First-principles data

LiMgVO₄ in Cmcm, 300 K / r2SCAN / phonon frequency at which cumulative κ_lat reaches 50% of the total 103 1/cm / phonon frequency at which cumulative κ_lat reaches 90% of the total 240 1/cm
KV(SO4)2 in C2/m, at 300 K / r²SCAN+U / phonon frequency at which cumulative κ_lat reaches 90% of the total 377 1/cm
SnVO4 in Cmmm, at 300 K / r²SCAN+U / phonon frequency at which cumulative κ_lat reaches 50% of the total 114 1/cm / phonon frequency at which cumulative κ_lat reaches 90% of the total 276 1/cm
RbAgSe4 in P212121, at 300 K / r²SCAN+rVV10 / phonon frequency at which cumulative κ_lat reaches 50% of the total 21 1/cm / phonon frequency at which cumulative κ_lat reaches 90% of the total 50 1/cm
CsGdS₂ in P6₃/mmc, 300 K / r²SCAN+rVV10 / phonon frequency at which cumulative κ_lat reaches 50% of the total 51 1/cm / phonon frequency at which cumulative κ_lat reaches 90% of the total 105 1/cm
Mo2O3 in R-3c, at 600 K / r²SCAN+U / phonon frequency at which cumulative κ_lat reaches 50% of the total 73 1/cm / phonon frequency at which cumulative κ_lat reaches 90% of the total 188 1/cm
Zn3Ga2Cr12S24 in I-4m2, at 600 K / r2SCAN / phonon frequency at which cumulative κ_lat reaches 50% of the total 58 1/cm / phonon frequency at which cumulative κ_lat reaches 90% of the total 96 1/cm
MnF₄ in I4₁/a, 600 K / r²SCAN+U / phonon frequency at which cumulative κ_lat reaches 50% of the total 49 1/cm / phonon frequency at which cumulative κ_lat reaches 90% of the total 162 1/cm
CrTiWO₆ in P4₂nm, 600 K / r²SCAN+U / phonon frequency at which cumulative κ_lat reaches 50% of the total 66 1/cm / phonon frequency at which cumulative κ_lat reaches 90% of the total 234 1/cm
Ag2CdSnS4 in Pmn21, at 300 K / r²SCAN+rVV10 / phonon frequency at which cumulative κ_lat reaches 50% of the total 25 1/cm / phonon frequency at which cumulative κ_lat reaches 90% of the total 98 1/cm
ordered Mg₀.₅Zn₀.₅O in R3̄m, 600 K / r2SCAN / phonon frequency at which cumulative κ_lat reaches 50% of the total 124 1/cm / phonon frequency at which cumulative κ_lat reaches 90% of the total 386 1/cm
BaAgScTe₃ in Cmcm, 300 K / r²SCAN+rVV10 / phonon frequency at which cumulative κ_lat reaches 50% of the total 30 1/cm / phonon frequency at which cumulative κ_lat reaches 90% of the total 100 1/cm